formula  space group  system  theory  remark  result
TiSbSe3  Pnma  -  r2SCAN+rVV10  -  unsigned on-site spin magnetic moment (Ti, w/ SOC) 0.77 μ_B; total spin magnetic moment with spin-orbit coupling 1.00 μB per formula unit
VZnSi2O6  C2/c  -  r2SCAN+U  -  hydrostatic pressure coefficient of the energy gap -20.6 meV/GPa; calculated band-gap deformation potential dE_g/d ln V 2.02 eV; calculated dE_g^dir/d ln V 1.78 eV; relative change in magnetic moment per unit volumetric strain, (dM/M)/(dV/V) 0.15; inverse volume compressibility 97.7 GPa
NiSeO4(110) surface  Cmcm  O-terminated, with Se and 2 O beneath  r2SCAN+U  -  outward displacement of the outermost O atoms relative to the slab centre 0.02 Å
Ta4MoS8 (tantalum molybdenum sulfide)  P6_3/mmc  -  DFT-r2SCAN  -  Ta 5d contribution to N(E_F) in states per eV per Ta atom 0.26; Mo 4d contribution to N(E_F) in states per eV per Mo atom 0.27; S 3p contribution to N(E_F) in states per eV per S atom 0.042
BaMgAgGa intermetallic  R3m  +1.2% axial strain in the [0001] direction  DFT-r2SCAN  doubtful  strain-induced change in total energy 0.636 meV per atom
cubic pyrochlore Nb2Ca2O7  -  Te substituting for Ca, 1/8 substitution  DFT-HSE06  doubtful: two programs disagree under PBEsol  largest local spin magnetic moment μ_spin 0.566 μ_B
HoAs  Fm-3m  -  r2SCAN + SOC  The undoped crystal's own electrons and holes change the coefficient by 10 μV/K or more up to 10²⁰ per cm³ at 300 K, up to 10²¹ at 600 K and up to 10²¹ at 900 K, and the second set's often at heavier doping and lower temperature too. Those values, of which some even have their sign reversed, hang on the overlap, and on giving electrons and holes the same relaxation time. r2SCAN can close a real gap. In the DFT code and without spin-orbit coupling, HSE06 gives these bands no gap  intrinsic carrier density at room temperature 3.3e+20 cm^-3; intrinsic carrier density at 600 K 3.5e+20 cm^-3; intrinsic carrier density at 900 K 3.7e+20 cm^-3
Pd3CuZn12 intermetallic  P4/mmm  -  DFT-r2SCAN  -  intensity reflection coefficient at 450 nm 61 %; intensity reflection coefficient at 550 nm 67 %; intensity reflection coefficient at 633 nm 69 %; intensity reflection coefficient at 650 nm 70 %
TiFe6Al6 intermetallic  Immm  -  DFT-r2SCAN  -  G 96 GPa; elastic modulus 233 GPa
SnZnS2  R3m  -  rev-vdW-DF2  -  frequency of the lowest Γ-point optical mode (negative values denote imaginary frequencies) 39.30 cm-1
W5Cr intermetallic  Cmmm  -  DFT-r2SCAN  metallic, and in good metals electrons carry most of the heat  B/G 2.01; longitudinal acoustic velocity 5.40 km s⁻¹; shear wave velocity 2.95 km s⁻¹; average sound velocity 3.29 km s⁻¹; characteristic Debye temperature Θ 395 K; minimum phonon thermal conductivity 1.0 W/(m K)
YbMgCd2 intermetallic  Fm-3m  -  DFT-r2SCAN  -  Yb 5d contribution to N(E_F) in states per eV per Yb atom 1.07; Yb 4f contribution to N(E_F) in states per eV per Yb atom 1.27; Cd 4d contribution to N(E_F) in states per eV per Cd atom 0.010
IrSbP  P2_1/c  -  DFT-r2SCAN  -  rms atomic displacement of iridium per Cartesian direction at 0 K 0.025 Å; rms atomic displacement of antimony per Cartesian direction at 0 K 0.031 Å; rms atomic displacement of phosphorus per Cartesian direction at 0 K 0.041 Å
Mg5Pd4In4 intermetallic  I4/m  -  DFT-r2SCAN  -  interband part of Im ε(ω) at a photon energy of 0.5 eV 88; interband part of Im ε(ω) at a photon energy of 0.75 eV 57; interband part of Im ε(ω) at a photon energy of 1 eV 42; interband part of Im ε(ω) at a photon energy of 1.25 eV 33; interband part of Im ε(ω) at a photon energy of 1.5 eV 25; interband part of Im ε(ω) at a photon energy of 2 eV 14
LaC (lanthanum carbide)  C2/m  -  r2SCAN+rVV10  -  interband part of Im ε(ω) at a photon energy of 0.5 eV 26; interband part of Im ε(ω) at a photon energy of 0.75 eV 26; interband part of Im ε(ω) at a photon energy of 1 eV 26; interband part of Im ε(ω) at a photon energy of 1.25 eV 19; interband part of Im ε(ω) at a photon energy of 1.5 eV 13; interband part of Im ε(ω) at a photon energy of 2 eV 7.2
Sr2Pt7AlP3 (strontium platinum aluminum phosphide)  I-4m2  -  DFT-r2SCAN  -  intensity reflection coefficient at 450 nm 46 %; intensity reflection coefficient at 550 nm 53 %; intensity reflection coefficient at 633 nm 55 %; intensity reflection coefficient at 650 nm 55 %